Calculated properties

Pd<sub>2</sub>RbCs<sub>3</sub>Se<sub>4</sub> (Cm) was studied in SevenNet-l3i5+D3(BJ) (machine-learned potential), where its unit-cell volume equals 628.4 Å³ and its number of atoms in the cell equals 20.
Within DFT-LDA, wurtzite CdTe is found to have a unit-cell volume of 134.3 Å³ and a number of formula units Z of 2.
GaMnSi (P4/mmm) was studied in r2SCAN meta-GGA, where its unit-cell volume (12 atoms) equals 163.4 Å³.
Zn<sub>4</sub>TeSe<sub>2</sub>S (I-42m) was studied in r2SCAN meta-GGA, where its unit-cell volume (16 atoms) equals 371.7 Å³ and its volume per atom equals 23.23 Å³.
PtNiAl2 (Pmn21) was studied in DFT (PBE), where its unit-cell volume (Z = 2) equals 112.8 Å³.
Within GFN1-xTB (tight binding), Al<sub>2</sub>PAs (P4/mmm) is found to have a unit-cell volume of 66.95 Å³, a number of formula units Z of 1 and a volume per atom of 16.74 Å³.
Mo<sub>3</sub>WSe<sub>8</sub> (P-6m2) was studied in rVV10, where its unit-cell volume equals 256.2 Å³, its number of formula units Z equals 1 and its volume per atom equals 21.35 Å³.
Within r2SCAN meta-GGA, CuAg<sub>2</sub>AsTe<sub>4</sub> (I-4) is found to have a unit-cell volume (16 atoms) of 475.4 Å³.
K7NaO4 (P-43m) was studied in DFT (PBE), where its unit-cell volume equals 260.2 Å³ and its number of formula units Z equals 1.
TaLiO<sub>3</sub> (C2/m) was studied in r2SCAN meta-GGA, where its unit-cell volume equals 233.8 Å³ and its number of formula units Z equals 4.
ZnMg<sub>5</sub>Cd<sub>2</sub>Te<sub>8</sub> (Amm2) was studied in r2SCAN meta-GGA, where its unit-cell volume (32 atoms) equals 1069 Å³.
Within r2SCAN meta-GGA, In<sub>3</sub>Fe (P4<sub>2</sub>/mnm) is found to have a unit-cell volume (Z = 4) of 333.0 Å³.
MgPd2Zn3 (P6/mmm) was studied in DFT-LDA, where its unit-cell volume equals 90.54 Å³ and its number of formula units Z equals 1.
Cr<sub>2</sub>B<sub>2</sub>P (C2/m) was studied in r2SCAN meta-GGA, where its unit-cell volume (Z = 4) equals 239.8 Å³.
FeRuTiGe (F-43m) was studied in r2SCAN+rVV10, where its unit-cell volume equals 205.3 Å³, its number of formula units Z equals 4 and its volume per atom equals 12.83 Å³.
Al<sub>5</sub>RuTi<sub>4</sub> (P4/mmm) was studied in DFT (PBEsol), where its unit-cell volume equals 154.0 Å³, its number of atoms in the cell equals 10 and its volume per atom equals 15.40 Å³.
Within PET-OMAD-S (machine-learned potential), AlGeSb (R-3m) is found to have a unit-cell volume (hexagonal axes, 18 atoms) of 496.6 Å³.
MoVC<sub>2</sub> (R3m) was studied in mBEEF, where its unit-cell volume (hexagonal axes) equals 115.2 Å³ and its number of atoms in the cell equals 12.
PbSn<sub>3</sub>Ca<sub>2</sub>Te<sub>6</sub> (C2) was studied in r2SCAN meta-GGA, where its unit-cell volume equals 794.3 Å³, its number of formula units Z equals 2 and its volume per atom equals 33.09 Å³.
Within optB86b-vdW, GaBiO<sub>3</sub> (R3c) is found to have a unit-cell volume (hexagonal axes) of 367.5 Å³, a number of atoms in the cell of 30 and a volume per atom of 12.25 Å³.
Within PET-OMat-S (machine-learned potential), In2Ga2SbN5 (R3m) is found to have a unit-cell volume (hexagonal axes, 30 atoms) of 444.8 Å³.
Within DFT (PBEsol), FeVB (P-62m) is found to have a unit-cell volume (9 atoms) of 82.93 Å³.
Within rVV10, O1-NiO2 (P-3m1) (remark: doubtful: it relaxed to a cell whose proportions differ from the given one's by over 8%) is found to have a unit-cell volume (3 atoms) of 29.97 Å³.
Within rev-vdW-DF2, SnGeOF<sub>2</sub> (C2/m) is found to have a unit-cell volume (Z = 4) of 359.2 Å³.
TaNiSr<sub>3</sub>O<sub>7</sub> (Cmcm) was studied in r2SCAN+U, where its unit-cell volume (48 atoms) equals 628.3 Å³.
Ga<sub>4</sub>Sb<sub>3</sub>As (P-43m) was studied in DFT (PBE), where its unit-cell volume (8 atoms) equals 227.2 Å³.
AuMgRbSe<sub>2</sub> (Cmme) was studied in PET-OMAD-S (machine-learned potential), where its unit-cell volume (20 atoms) equals 549.0 Å³.
Pd<sub>4</sub>La<sub>3</sub>Sb<sub>4</sub> (Immm) was studied in r2SCAN meta-GGA, where its unit-cell volume equals 542.5 Å³, its number of atoms in the cell equals 22 and its volume per atom equals 24.66 Å³.
Ni<sub>2</sub>Rh<sub>4</sub>WTa (Amm2) was studied in DFT (PBEsol), where its unit-cell volume equals 213.5 Å³, its number of formula units Z equals 2 and its volume per atom equals 13.34 Å³.
Within HSE06 hybrid DFT, Ga<sub>2</sub>InBAs<sub>4</sub> (Cm) is found to have a unit-cell volume (Z = 2) of 345.5 Å³.
Within DFT (PBE), Li4WO5 (P-1) is found to have a unit-cell volume of 183.4 Å³, a number of atoms in the cell of 20 and a volume per atom of 9.170 Å³.
1T-PtS<sub>2</sub> was studied in r2SCAN+D3(BJ), where its unit-cell volume equals 55.58 Å³ and its number of formula units Z equals 1.